KCr₃S₅ (C2/m) / r2SCAN / elastic constant (C11): 73.3 GPa / elastic constant (C12): 24.4 GPa / elastic constant (C13): 40.0 GPa / elastic constant (C22): 145 GPa / elastic constant (C23): 39.4 GPa / elastic constant (C33): 118 GPa
C8H10KNO6S (P-1) / r2SCAN+rVV10 / elastic constant (C11): 36.5 GPa / elastic constant (C12): 8.7 GPa / elastic constant (C13): 17.8 GPa / elastic constant (C22): 32.0 GPa / elastic constant (C23): 9.8 GPa / elastic constant (C33): 34.7 GPa
ScTaB4 (P6/mmm) / r2SCAN / elastic constant (C11): 635 GPa / elastic constant (C12): 57.5 GPa / elastic constant (C13): 115 GPa / elastic constant (C33): 440 GPa / elastic constant (C44): 254 GPa
C₃₀H₃₀Gd₂N₂O₁₆ (P1̄) / r2SCAN+rVV10 / elastic constant (C45): -7.5 GPa / elastic constant (C46): 7.0 GPa / elastic constant (C56): -1.0 GPa
Zr₄Ni₃Rh (Pmm2) / r2SCAN / elastic constant (C44): 70.0 GPa / elastic constant (C55): 7.9 GPa / elastic constant (C66): 67.3 GPa
K₂S₂O₇ (C2/c) / r2SCAN / elastic constant (C44): 11.7 GPa / elastic constant (C55): 11.4 GPa / elastic constant (C66): 8.9 GPa / elastic constant (C15): -8.4 GPa / elastic constant (C25): -6.7 GPa / elastic constant (C35): -0.1 GPa
C₁₀H₄Br₄N₂ (P1̄) / r2SCAN+rVV10 / elastic constant (C44): 4.7 GPa / elastic constant (C55): 4.4 GPa / elastic constant (C66): 9.4 GPa / elastic constant (C14): -1.9 GPa / elastic constant (C15): -1.2 GPa / elastic constant (C16): 6.0 GPa
InNb₆Te₃Se₅ (P6̄) / r2SCAN / elastic constant (C11): 124 GPa / elastic constant (C12): 46.9 GPa / elastic constant (C13): 52.6 GPa / elastic constant (C33): 171 GPa / elastic constant (C44): 57.1 GPa
Cu₂Mn(PO₄)₂ (P1) / r2SCAN+U / elastic constant (C45): -7.5 GPa / elastic constant (C46): 3.3 GPa / elastic constant (C56): -10.1 GPa
NbAsO4 (P-1) / r2SCAN+rVV10 / elastic constant (C24): -0.2 GPa / elastic constant (C25): -9.2 GPa / elastic constant (C26): 21.2 GPa / elastic constant (C34): -4.2 GPa / elastic constant (C35): 4.3 GPa / elastic constant (C36): 0.2 GPa
Na₃LiP₂O₇ (C222₁) / r2SCAN / elastic constant (C11): 108 GPa / elastic constant (C12): 37.8 GPa / elastic constant (C13): 34.5 GPa / elastic constant (C22): 87.1 GPa / elastic constant (C23): 21.7 GPa / elastic constant (C33): 104 GPa
C₁₂H₁₂CrO₆ (R3) / r2SCAN+rVV10 / elastic constant (C15): -2.1 GPa